First-principles data

HSE06 run on HZO [Pc], fluorine–vacancy defect pair (F_O–V_Hf), an ordered alloy (remark: F_O–v_Hf(+1) can rearrange into a lower defect; the host may rearrange around F_O–v_Hf(+1); F_O–v_Hf can rearrange into a lower defect; v_Hf(0) can rearrange into a lower defect; the host may rearrange around v_Hf(0); v_Hf can rearrange into a lower defect) finished: binding energy (positive if they attract) (F_O(+1) + v_Hf(0) → F_O–v_Hf(+1)) = 0.51 eV
r2SCAN run on rutile tin dioxide, vacancy–vacancy defect pair (V_O–V_O) finished: binding energy (positive if they attract) (v_O(+1) + v_O(+1) → v_O–v_O(+2)) = 1.52 eV
HSE06 run on anatase (titanium dioxide), aluminum–hydrogen defect pair (Al_Ti–Hᵢ) finished: binding energy (positive if they attract) (Al_Ti(0) + H_i(+1) → Al_Ti–H_i(+1)) = 0.15 eV, binding energy (positive if they attract) (Al_Ti(-1) + H_i(+1) → Al_Ti–H_i(0)) = 0.23 eV
PBE0 run on α-alumina [R3̄c], zirconium–hydrogen defect pair (Zr_Al–Hᵢ) finished: binding energy (positive if they attract) (Zr_Al(+1) + H_i(+1) → Zr_Al–H_i(+2)) = -0.24 eV, binding energy (positive if they attract) (Zr_Al(+1) + H_i(-1) → Zr_Al–H_i(0)) = 2.22 eV, binding energy (positive if they attract) (Zr_Al(0) + H_i(-1) → Zr_Al–H_i(-1)) = 1.37 eV, binding energy (positive if they attract) (Zr_Al(-1) + H_i(-1) → Zr_Al–H_i(-2)) = 0.75 eV
HSE06 run on germanium, arsenic–vacancy defect pair (As_Ge–V_Ge) finished: binding energy (positive if they attract) (As_Ge(+1) + v_Ge(-1) → As_Ge–v_Ge(0)) = 0.94 eV, binding energy (positive if they attract) (As_Ge(+1) + v_Ge(-2) → As_Ge–v_Ge(-1)) = 1.11 eV, binding energy (positive if they attract) (As_Ge(+1) + v_Ge(-3) → As_Ge–v_Ge(-2)) = 1.30 eV, binding energy (positive if they attract) (As_Ge(+1) + v_Ge(-4) → As_Ge–v_Ge(-3)) = 1.43 eV
PBE0 run on monoclinic hafnium oxide [P2₁/c], lutetium–magnesium defect pair (Lu_Hf–Mg_Hf) (remark: the host may rearrange around Lu_Hf–Mg_Hf(+2); the host may rearrange around Mg_Hf(+1)) finished: binding energy (positive if they attract) (Lu_Hf(+1) + Mg_Hf(+1) → Lu_Hf–Mg_Hf(+2)) = 0.56 eV
r2SCAN run on cuprite cuprous oxide, vacancy–vacancy defect pair (V_O–V_O) finished: binding energy (positive if they attract) (v_O(0) + v_O(0) → v_O–v_O(0)) = -0.04 eV
HSE06 run on monoclinic gallium oxide, lithium–lithium defect pair (Li_Ga–Li_Ga) (remark: the host may rearrange around Li_Ga–Li_Ga(+2)) finished: binding energy (positive if they attract) (Fermi level at the host's own trapped hole's level) = 1.78 eV
r2SCAN run on zinc-blende GaAs [F-43m], Be on Ga's site next to Mg on Ga's site finished: binding energy (positive if they attract) (Be_Ga(-1) + Mg_Ga(-1) → Be_Ga–Mg_Ga(-2)) = -0.26 eV
HSE06 run on cubic indium oxide, magnesium–nitrogen defect pair (Mg_In–N_O) (remark: the host may rearrange around Mg_In–N_O(+4)) finished: binding energy (positive if they attract) (Mg_In(0) + N_O(+4) → Mg_In–N_O(+4)) = 2.42 eV
HSE06 run on wurtzite GaN [P63mc], P on N's site next to interstitial Be finished: binding energy (positive if they attract) (Fermi level at the valence band's top) = -0.09 eV, binding energy (positive if they attract) (Fermi level at mid-gap) = 0.07 eV
PBE0 run on aluminum nitride, yttrium–yttrium defect pair (Y_Al–Y_Al) finished: binding energy (positive if they attract) (Y_Al(0) + Y_Al(+1) → Y_Al–Y_Al(+1)) = -0.08 eV, binding energy (positive if they attract) (Y_Al(0) + Y_Al(0) → Y_Al–Y_Al(0)) = -0.14 eV